DFT results

compound & space group & theory & result \\
\hline
Ca2AgAl2 & C2/m, #12 & r²SCAN & unit cell volume 495.2 Å³; number of atoms in the cell 20 \\
Pt3Se2 & R32, #155 & SCAN+rVV10 & unit cell volume (hexagonal axes, Z = 3) 269.7 Å³ \\